Simulation summary

SrCa3Mg4 (P4/mmm) was studied in PBEsol+U, where its cell volume (8 atoms) equals 251.9 Å³.
In4Ni (#221) was studied in r2SCAN, where its cell volume equals 122.1 Å³ and its number of atoms in the cell equals 5.
Mg4LaGa3 (P4/mmm) was studied in PBEsol, where its cell volume equals 177.0 Å³ and its number of formula units Z equals 1.
Within r2SCAN, CdIn4Sb4S (R3m) is found to have a cell volume (hexagonal axes, Z = 3) of 1002 Å³ and a volume per atom of 33.40 Å³.
Ni6SbTe2 (I4mm) was studied in r2SCAN, where its cell volume equals 272.5 Å³ and its number of formula units Z equals 2.
AlPt2Sc (#63) was studied in PBE, where its cell volume equals 260.3 Å³ and its number of atoms in the cell equals 16.
Within RPBE, Al2GaSbAs2 (#156) is found to have a cell volume (Z = 1) of 161.0 Å³.
NbZr4C5 (#12) was studied in r2SCAN, where its cell volume equals 253.0 Å³ and its number of atoms in the cell equals 20.
Within PET-MAD-S 1.6 (machine-learned potential), AlInSrTe2Se2 (#30) is found to have a cell volume (14 atoms) of 452.1 Å³.
Within MACE-MPA-0 (machine-learned potential), RhIr5 (#25) is found to have a cell volume (12 atoms) of 172.4 Å³.
Within r2SCAN, Y4SiCBi (#63) is found to have a cell volume (Z = 4) of 703.4 Å³.
Within PBEsol, Zn2Al2SiGeO8F2 (C2) is found to have a cell volume of 327.8 Å³ and a number of formula units Z of 2.
Within optB86b-vdW, Al2NiRh (#123) is found to have a cell volume (Z = 1) of 50.70 Å³ and a volume per atom of 12.68 Å³.
Mg3Cd3S2Te4 (#156) was studied in HSE06, where its cell volume equals 369.4 Å³ and its number of formula units Z equals 1.
Within PBEsol, CaSr3Se4 (#221) is found to have a cell volume of 230.6 Å³ and a number of formula units Z of 1.
Be8Ge8P15N (P1) was studied in r2SCAN, where its cell volume (Z = 1) equals 538.9 Å³ and its volume per atom equals 16.84 Å³.